Y4Ga5Si2 (P2/m) was studied in r2SCAN, where its real part of the relative permittivity at 633 nm equals 1.7 and its ε_2 at 633 nm equals 18.

Within r2SCAN, tetragonal V₄C (I4₁/amd) is found to have a real part of the relative permittivity at 633 nm of 3.3 and an ε_2 at 633 nm of 31.

Within r2SCAN, cubic BaSrAgSn (F4̄3m) is found to have a real part of the relative permittivity at 633 nm of 2.9 and an ε_2 at 633 nm of 9.9.

orthorhombic CaZn₁₀Al₂ (Fmmm) was studied in r2SCAN, where its real part of the relative permittivity at 633 nm equals -22 and its ε_2 at 633 nm equals 40.

Within r2SCAN, pyrite-type palladium disulfide (Pa3̄) is found to have a real part of the relative permittivity at 633 nm of 3.4 and an ε_2 at 633 nm of 3.1.

Within r2SCAN, orthorhombic Ca₃Ag₃Zn₂ (Cmcm) is found to have a real part of the relative permittivity at 633 nm of -13 and an ε_2 at 633 nm of 12.

Within r2SCAN, orthorhombic BaMgPdGa₂ (Imm2) is found to have a real part of the relative permittivity at 633 nm of -5.3 and an ε_2 at 633 nm of 26.

YCo2RuC (P4/mmm) was studied in r2SCAN, where its real part of the relative permittivity at 633 nm equals 5.3 and its ε_2 at 633 nm equals 22.

monoclinic La₂RhCu (P2₁/m) was studied in r2SCAN, where its ε_2 at 633 nm equals 19.

tetragonal MgNi₄As₂ (P4₂/mnm) was studied in r2SCAN, where its real part of the relative permittivity at 633 nm equals -3.6 and its ε_2 at 633 nm equals 15.

Within r2SCAN, Sr2NiRhIn4 (Amm2) is found to have a real part of the relative permittivity at 633 nm of -2.7 and an ε_2 at 633 nm of 13.

monoclinic NiAsTe₄ (P2/m) was studied in r2SCAN+rVV10, where its real part of the relative permittivity at 633 nm equals 1.4 and its ε_2 at 633 nm equals 19.

Within r2SCAN, rhombohedral Hf₃Pt₄ (R3̄) is found to have a real part of the relative permittivity at 633 nm of 1.7 and an ε_2 at 633 nm of 20.

Within r2SCAN, cubic YScIn₂ (Fm3̄m) is found to have a real part of the relative permittivity at 633 nm of -1.4 and an ε_2 at 633 nm of 24.

Within r2SCAN, monoclinic Ta₅Mn (C2/m) is found to have a real part of the relative permittivity at 633 nm of 0.24 and an ε_2 at 633 nm of 25.

Within r2SCAN, tetragonal La₂Rh₃CuP₄ (P4̄m2) is found to have a real part of the relative permittivity at 633 nm of -0.45 and an ε_2 at 633 nm of 10.

hexagonal Ti₃C₂S (P6₃/mmc) was studied in r2SCAN, where its real part of the relative permittivity at 633 nm equals 1.1 and its ε_2 at 633 nm equals 15.

tetragonal Sc₅Ir₄Pt (P4/mmm) was studied in r2SCAN, where its real part of the relative permittivity at 633 nm equals -8.1 and its ε_2 at 633 nm equals 11.

Within r2SCAN, 3R-calcium disilicide is found to have a real part of the relative permittivity at 633 nm of 17 and an ε_2 at 633 nm of 7.1.

hexagonal Ni₇Ga₂Ge₂ (P6̄m2) was studied in r2SCAN, where its real part of the relative permittivity at 633 nm equals -4.9 and its ε_2 at 633 nm equals 13.

Within r2SCAN, monoclinic CaAg₈Zn₂ (C2/m) is found to have a real part of the relative permittivity at 633 nm of -18 and an ε_2 at 633 nm of 15.

monoclinic La₆Ge₂SeS₃ (C2/m) was studied in r2SCAN+rVV10, where its real part of the relative permittivity at 633 nm equals 3.4 and its ε_2 at 633 nm equals 7.3.

orthorhombic V₁₂WSi₃ (Pmmm) was studied in r2SCAN, where its real part of the relative permittivity at 633 nm equals -3.8 and its ε_2 at 633 nm equals 29.

Within r2SCAN, trigonal Ba₃Bi₂ScO₉ (P3̄m1) is found to have a real part of the relative permittivity at 633 nm of 4.6 and an ε_2 at 633 nm of 1.4.